{"formula": "Zn4OsN4", "sg": "P-43m", "xc": "DFT-PBEsol", "volume of the unit cell (Z = 1) [Å³]": 112.6}
{"formula": "Sc6Se3Te2O", "sg": "C2/m", "xc": "r²SCAN+D3(BJ)", "volume of the unit cell (24 atoms) [Å³]": 486.0}
{"formula": "Li2Sr3Sc2O5S2", "sg": "No. 139", "xc": "DFT-r2SCAN", "volume of the unit cell (Z = 2) [Å³]": 439.0, "volume per atom [Å³]": 15.68}
{"formula": "TeSe2", "sg": "No. 205", "xc": "r²SCAN+D3(BJ)", "volume of the unit cell (12 atoms) [Å³]": 319.9, "volume per atom [Å³]": 26.66}
{"formula": "Ag2SiO3(O2)", "sg": "P21", "xc": "DFT-r2SCAN", "volume of the unit cell (80 atoms) [Å³]": 1155}
{"formula": "RbInMo2O8", "sg": "No. 164", "xc": "SevenNet-0 (machine-learned potential)", "volume of the unit cell (12 atoms) [Å³]": 241.8}
{"formula": "PtPdGeSi", "sg": "No. 6", "xc": "DFT-PBEsol", "volume of the unit cell [Å³]": 122.9, "number of atoms in the cell": 8}
{"formula": "Ti6In2Se", "sg": "Fm-3m", "xc": "DFT-HSE06", "volume of the unit cell [Å³]": 672.2, "number of formula units Z": 4, "volume per atom [Å³]": 18.67}
{"formula": "In5GaSb6", "sg": "No. 115", "xc": "DFT (LDA)", "volume of the unit cell [Å³]": 393.7, "number of atoms in the cell": 12}
{"formula": "Tl3PS4", "sg": "Pnma", "xc": "r²SCAN+rVV10", "volume of the unit cell [Å³]": 847.0, "number of formula units Z": 4}
{"formula": "Rb2PdC2", "sg": "No. 164", "xc": "PET-OMAD-S (machine-learned potential)", "volume of the unit cell (Z = 1) [Å³]": 128.9}
{"formula": "Si4GeSn3", "sg": "No. 35", "xc": "PET-OMAD-S (machine-learned potential)", "volume of the unit cell [Å³]": 404.2, "number of formula units Z": 2}